First-principles data

intermetallic Y2Co2In (space group Immm) | r2SCAN | shear modulus of elasticity 35.5 GPa | Young's modulus E 91.3 GPa | ν 0.29 | theoretical density 6.62 g cm⁻³ | bulk modulus 70.7 GPa | universal anisotropy 0.78
columbite-type MgV2O6, Ni_Mg | r²SCAN with HSE06 band edges (remark: further charges may be stable) | (+2/+1) level relative to the valence band maximum 0.81 eV | (+2/+1) level's depth below the conduction band minimum 2.75 eV | (+1/0) level relative to the valence band maximum 0.97 eV | (+1/0) level's depth below the conduction band minimum 2.60 eV